Sr2ZnSbAs in Cmc21 | r2SCAN+rVV10 shifted to the HSE06 gap | theoretical absorption edge offset above E_g 1.13 eV | photon energy at which the direct absorption coefficient reaches 10 μm⁻¹ 2.15 eV | direct-transition absorption coefficient α(589 nm) 9.3 per μm | maximum theoretical PV efficiency for a 0.5-micrometer-thick absorber (direct absorption only) 7.5 %
HgSrCl6 in No. 2 | r2SCAN+rVV10 shifted to the HSE06 gap | theoretical absorption edge offset above E_g 0.07 eV | photon energy at which the direct absorption coefficient reaches 10 μm⁻¹ 3.32 eV | direct-transition absorption coefficient α(589 nm) 0.00 per μm | maximum theoretical PV efficiency for a 0.5-micrometer-thick absorber (direct absorption only) 2.6 %
PuCaO4 in No. 166 | r2SCAN shifted to the HSE06 gap | theoretical absorption edge offset above E_g 0.78 eV | photon energy at which the direct absorption coefficient reaches 10 μm⁻¹ 2.43 eV | direct-transition absorption coefficient α(589 nm) 0.39 per μm | maximum theoretical PV efficiency for a 0.5-micrometer-thick absorber (direct absorption only) 12.3 %
Mg3K2GeAs4 in No. 21 | r2SCAN+rVV10 shifted to the HSE06 gap | theoretical absorption edge offset above E_g 0.41 eV | photon energy at which the direct absorption coefficient reaches 10 μm⁻¹ 1.83 eV | direct-transition absorption coefficient α(589 nm) 9.8 per μm | maximum theoretical PV efficiency for a 0.5-micrometer-thick absorber (direct absorption only) 21.2 %
AgAs2 in No. 14 | r2SCAN shifted to the HSE06 gap | theoretical absorption edge offset above E_g 0.37 eV | photon energy at which the direct absorption coefficient reaches 10 μm⁻¹ 1.44 eV | direct-transition absorption coefficient α(589 nm) 27 per μm | maximum theoretical PV efficiency for a 0.5-micrometer-thick absorber (direct absorption only) 22.2 %
sodium trisulfide (Na2S3) in No. 15 | r2SCAN shifted to the HSE06 gap | theoretical absorption edge offset above E_g 0.94 eV | photon energy at which the direct absorption coefficient reaches 10 μm⁻¹ 3.70 eV | direct-transition absorption coefficient α(589 nm) 0.00 per μm | maximum theoretical PV efficiency for a 0.5-micrometer-thick absorber (direct absorption only) 5.4 %
Cs2K2OBr2 in I4/mmm | r2SCAN+rVV10 shifted to the HSE06 gap | theoretical absorption edge offset above E_g 0.18 eV | photon energy at which the direct absorption coefficient reaches 10 μm⁻¹ 4.58 eV | direct-transition absorption coefficient α(589 nm) 0.00 per μm | maximum theoretical PV efficiency for a 0.5-micrometer-thick absorber (direct absorption only) 7.7 %
C13H15ClN2O4 in No. 2 | r2SCAN+rVV10 shifted to the HSE06 gap | theoretical absorption edge offset above E_g 0.05 eV | photon energy at which the direct absorption coefficient reaches 10 μm⁻¹ 2.61 eV | direct-transition absorption coefficient α(589 nm) 0.00 per μm | maximum theoretical PV efficiency for a 0.5-micrometer-thick absorber (direct absorption only) 10.4 %
Ga5AgSe4S4 in No. 111 | r2SCAN shifted to the HSE06 gap | theoretical absorption edge offset above E_g 0.44 eV | photon energy at which the direct absorption coefficient reaches 10 μm⁻¹ 3.60 eV | direct-transition absorption coefficient α(589 nm) 2.0 per μm | maximum theoretical PV efficiency for a 0.5-micrometer-thick absorber (direct absorption only) 17.0 %
CaFe2O2(AsO4)2 in C2/m | r2SCAN+U shifted to the HSE06 gap | theoretical absorption edge offset above E_g 0.15 eV | photon energy at which the direct absorption coefficient reaches 10 μm⁻¹ 2.51 eV | direct-transition absorption coefficient α(589 nm) 0.00 per μm | maximum theoretical PV efficiency for a 0.5-micrometer-thick absorber (direct absorption only) 18.5 %
In3Tl2CsBr6 in No. 12 | r2SCAN+rVV10 shifted to the HSE06 gap | theoretical absorption edge offset above E_g 0.07 eV | photon energy at which the direct absorption coefficient reaches 10 μm⁻¹ 3.25 eV | direct-transition absorption coefficient α(589 nm) 0.00 per μm | maximum theoretical PV efficiency for a 0.5-micrometer-thick absorber (direct absorption only) 10.2 %
GaAgBa2Se5 in No. 36 | r2SCAN+rVV10 shifted to the HSE06 gap | theoretical absorption edge offset above E_g 0.90 eV | photon energy at which the direct absorption coefficient reaches 10 μm⁻¹ 2.83 eV | direct-transition absorption coefficient α(589 nm) 1.8 per μm | maximum theoretical PV efficiency for a 0.5-micrometer-thick absorber (direct absorption only) 17.4 %
KNaOsF6 in P312 | r2SCAN shifted to the HSE06 gap | theoretical absorption edge offset above E_g 0.03 eV | photon energy at which the direct absorption coefficient reaches 10 μm⁻¹ 7.08 eV | direct-transition absorption coefficient α(589 nm) 0.00 per μm | maximum theoretical PV efficiency for a 0.5-micrometer-thick absorber (direct absorption only) 2.7 %
Al9Fe2Si4O24 in No. 12 | r2SCAN+U shifted to the HSE06 gap | theoretical absorption edge offset above E_g 0.01 eV | photon energy at which the direct absorption coefficient reaches 10 μm⁻¹ 0.67 eV | direct-transition absorption coefficient α(589 nm) 0.00 per μm
UTlRb2Cl8 in No. 10 | r2SCAN+U shifted to the HSE06 gap | theoretical absorption edge offset above E_g 0.07 eV | photon energy at which the direct absorption coefficient reaches 10 μm⁻¹ 3.81 eV | direct-transition absorption coefficient α(589 nm) 1.4 per μm | maximum theoretical PV efficiency for a 0.5-micrometer-thick absorber (direct absorption only) 23.6 %
MgSe2 in No. 58 | r2SCAN shifted to the HSE06 gap | theoretical absorption edge offset above E_g 0.35 eV | photon energy at which the direct absorption coefficient reaches 10 μm⁻¹ 2.94 eV | direct-transition absorption coefficient α(589 nm) 0.00 per μm | maximum theoretical PV efficiency for a 0.5-micrometer-thick absorber (direct absorption only) 13.9 %